r2SCAN+rVV10 gives Fm-3m LaSe(100) on P4/nmm CaHI(001) a closest atomic contact across the interface of 3.62 angstrom and an interfacial dipole shift of -0.502 eV.

r2SCAN+U and HSE06 predicts that triclinic Mg3Fe3(PO4)4 (space group No. 1) (remark: signs depend on the cell's orientation) has a piezoelectric matrix element e31 (stress-charge form) of 0.00 C m⁻², a piezoelectric matrix element e32 (stress-charge form) of -0.01 C m⁻², a piezoelectric matrix element e33 (stress-charge form) of -0.02 C m⁻², a piezoelectric matrix element e34 (stress-charge form) of 0.00 C m⁻², a piezoelectric matrix element e35 (stress-charge form) of 0.01 C m⁻² and a piezoelectric matrix element e36 (stress-charge form) of 0.00 C m⁻².

r²SCAN predicts that tetragonal AgCa2GaTe4 (space group No. 121) has an electron band mass of 0.22 m_e.

r²SCAN gives orthorhombic Mg4In3Sn (space group No. 51) a wavelength of the reflectance dip of 570 nm and a reflectance at the dip minimum of 78 %.

rev-vdW-DF2 gives Ta2Se5 (space group Pmmn) a ΔH_f of -0.40 eV atom⁻¹.

r²SCAN predicts that tetragonal ScZr3Sb2 (space group No. 107) (at T = 600 K) (remark: metallic, and in good metals electrons carry most of the heat; the lattice part leaves out scattering by electrons, so may be too high) has a phonon thermal conductivity (κ_ph) of 5.1 W/mK, a lattice thermal conductivity without isotope scattering of 5.1 W/mK, a lattice thermal conductivity at a crystallite size of 100 nm of 4.0 W/mK, a thermal diffusivity due to phonons of 2.8 mm²/s, a volumetric specific heat at constant volume of 1.79 MJ/(m³ K) and an anharmonic phonon line width in % of frequency (heat-capacity-weighted average) of 1.5.

r²SCAN predicts that hexagonal Ti2GaN (space group No. 194) (at T = 300 K) has a force from third-order IFCs as % of that from second-order IFCs at classical thermal displacements of 13, a four-phonon share of heat-carrying phonon scattering in per cent of 5 and a percentage contribution of tunneling to thermal conductivity of 0.00.

r²SCAN predicts that MoIr3 (space group Pm-3m) has a ρ_calc of 19.36 g cm⁻³, a formation energy ΔE_cp relative to the most competing phases of 71 meV/atom, an E_coh of 7.02 eV atom⁻¹ and a DOS(E_F) of 0.65 per eV per atom.

r2SCAN+rVV10 predicts that tetragonal Mn2GeSe4 (space group No. 121) has a compression modulus of 33 GPa.

r²SCAN gives the 193Ir Mössbauer spectrum of monoclinic Ag3IrBr2F6 (space group No. 12) a δ(Ir) relative to metallic Ir of -1.00 mm/s.

HSE06 predicts that trigonal MgZn4Se5 (space group No. 156) has a computed minimum direct energy gap of 2.51 eV.

r2SCAN+rVV10 predicts that monoclinic Tl2Cr3Te6 (space group No. 12) has a DOS at the Fermi level (SOC included) of 0.25 per eV per atom.

r²SCAN predicts that tetragonal FeNiRh2 (space group No. 123) has a V_zz(Rh) of -0.40 ×10²¹ V/m² and a (V_xx − V_yy)/V_zz at the Rh site of 0.73.

r2SCAN+D3(BJ) gives 3R-MoSe2 (space group R3m) (-1% uniaxial strain along [11-20]) a cell volume per atom of 20.3 Å3/atom.

LDA predicts that monoclinic Co7Ni3 (space group No. 12) has a magnetic moment per atom of 1.32 Bohr magnetons per atom.

r²SCAN gives NaIO2F2 (space group Cmcm) a V_zz(Na) of -0.94 ×10²¹ V/m², a (V_xx − V_yy)/V_zz at the Na site of 0.70, a Na NQCC (absolute value) of 2.37 MHz, a frequency of the uppermost Na NQR line of 1.28 MHz, a V_zz(I) of -71.0 ×10²¹ V/m² and a (V_xx − V_yy)/V_zz at the I site of 0.83.